* BaSe2 in C2/m, no. 12: r²SCAN+rVV10 electron effective mass along the c axis 0.081 m_0, electron effective mass perpendicular to the bc plane 1.7 m_0, electron effective mass along b 5.9 m_0
* K3At2Cl in P-3m1, no. 164: r²SCAN+rVV10 m_e* 0.32 m_0
* Ni3Cu2Zn2 in C2/m, no. 12: DFT (r2SCAN) real part of the relative permittivity at 633 nm -8.9, ε_2 at 633 nm 20
* La16Mg3Ni4Al in R3m, no. 160: DFT (r2SCAN) electron count per formula unit in the interstitial region 0.03